First-principles data

Task: estimate the r2SCAN result for Y3Mg2Zn2 (C2/m).
Answer: color coordinate L* 76, a* 1, b* (CIELAB color) -1 and C* (CIELAB color) 1

Task: estimate the r2SCAN result for TiSnAs (P4/nmm).
Answer: color coordinate L* 76, a* 0.00, b* (CIELAB color) -2 and C* (CIELAB color) 2

Q: What does r2SCAN give for TiSe (Pnma)?
A: The color coordinate L* is 74, the a* is -3, the b* (CIELAB color) is 11 and the C* (CIELAB color) is 11.

Q: What does r2SCAN give for Rb3Pa2H2O5 (I4/mmm)?
A: The color coordinate L* is 39, the a* is 0.00, the b* (CIELAB color) is -2 and the C* (CIELAB color) is 2.

Task: estimate the r2SCAN result for MgRh2Al3 (Cmcm).
Answer: color coordinate L* 75, a* -2, b* (CIELAB color) 22 and C* (CIELAB color) 22